Simulation summary

orthorhombic H6 Li3 Re1 (Cmc2_1, #36) by r2SCAN → closest Re–H contact distance 1.71 Å, closest Li–H contact distance 1.84 Å
tetragonal Ca2 Ga3 Pt4 Zr1 (P-4m2, #115) by r2SCAN → bare conduction-electron plasma energy Ep 2.82 eV, minimum unscreened plasma energy over polarizations 1.90 eV, lowest plasmon frequency 13.38 eV, −ε′/ε″ (633 nm) 0.32, fraction of incident sunlight absorbed by an opaque specimen 42 %, T_vis of a 10 nm film 30 %
trigonal Cl1 P1 Se1 (P3m1, #156), on the lattice of AsSeCl by PBEsol+D3 → lowest q = 0 optical phonon frequency ν_opt (minus sign if imaginary) 100.8 1/cm
rhombohedral Ca1 Cu9 Y2 (R-3m, #166) by r2SCAN → ⟨ε2^inter⟩ (800–2500 nm) 52
monoclinic Ga1 O1 Sc3 (C2/c, #15) by r2SCAN → elastic stiffness C11 182 GPa, elastic stiffness C12 57.7 GPa, elastic stiffness C13 32.6 GPa, elastic stiffness C22 142 GPa, elastic stiffness C23 58.6 GPa, elastic stiffness C33 189 GPa
tetragonal Mg8 Ru1 (I4/mmm, #139) by r2SCAN → elastic stiffness C11 65.1 GPa, elastic stiffness C12 29.3 GPa, elastic stiffness C13 42.6 GPa, elastic stiffness C33 80.7 GPa, elastic stiffness C44 58.9 GPa, elastic stiffness C66 48.3 GPa
monoclinic Hf5 Mg1 N6 (C2/m, #12) by r2SCAN → closest Mg–N contact distance 2.21 Å, closest Hf–N contact distance 2.23 Å
orthorhombic Cu4 Hf2 Si4 Zr1 (Immm, #71) by r2SCAN → number of 3p electrons per silicon atom in filled states 3.2, centre of gravity of the occupied Si 3p states with respect to the Fermi energy -4.19 eV